Simulation summary

Q: What does r2SCAN give for Ba3Ga2Si2 (Immm)?
A: The average Bader volume of Ba is 30.8 Å³, the average Bader volume of Ga is 24.9 Å³ and the average Bader volume of Si is 36.1 Å³.

Q: What does r2SCAN give for LaIrPF (P4/nmm)?
A: The average Bader volume of La is 19.5 Å³, the average Bader volume of Ir is 17.5 Å³, the average Bader volume of P is 18.0 Å³ and the average Bader volume of F is 12.9 Å³.

Task: estimate the r2SCAN result for Ta4Ir5Zn (P4/mmm).
Answer: average Bader volume of Ta 12.6 Å³, average Bader volume of Ir 18.7 Å³ and average Bader volume of Zn 10.1 Å³

Q: What does r2SCAN give for ScPdSi2 (Cmcm)?
A: The average Bader volume of Sc is 11.5 Å³, the average Bader volume of Pd is 21.3 Å³ and the average Bader volume of Si is 16.4 Å³.

Task: estimate the r2SCAN+rVV10 result for TlBaTaSe4 (P2_1/m).
Answer: average Bader volume of Tl 32.3 Å³, average Bader volume of Ba 27.9 Å³, average Bader volume of Ta 15.8 Å³ and average Bader volume of Se 37.6 Å³

Task: estimate the r2SCAN+U result for Sr2Co2O5 (P4/mmm).
Answer: average Bader volume of Sr 15.6 Å³, average Bader volume of Co 9.4 Å³ and average Bader volume of O 12.5 Å³

Q: What does r2SCAN give for Ag7Ga5 (C2/m)?
A: The average Bader volume of Ag is 17.7 Å³ and the average Bader volume of Ga is 16.0 Å³.

Q: What does r2SCAN+rVV10 give for BaYAuTe3 (P2_1/m)?
A: The average Bader volume of Ba is 28.1 Å³, the average Bader volume of Y is 16.2 Å³, the average Bader volume of Au is 24.4 Å³ and the average Bader volume of Te is 42.6 Å³.

Task: estimate the r2SCAN result for tricopper silicide (Pm-3n).
Answer: average Bader volume of Cu 11.2 Å³ and average Bader volume of Si 13.7 Å³

Task: estimate the r2SCAN result for MgTiTa (P4/nmm).
Answer: average Bader volume of Mg 14.9 Å³, average Bader volume of Ti 17.2 Å³ and average Bader volume of Ta 25.5 Å³

Task: estimate the r2SCAN result for YbRhCu (Imma).
Answer: average Bader volume of Yb 15.1 Å³, average Bader volume of Rh 20.1 Å³ and average Bader volume of Cu 14.5 Å³

Task: estimate the r2SCAN result for YbAgSi (P-62m).
Answer: average Bader volume of Yb 15.9 Å³, average Bader volume of Ag 20.8 Å³ and average Bader volume of Si 22.6 Å³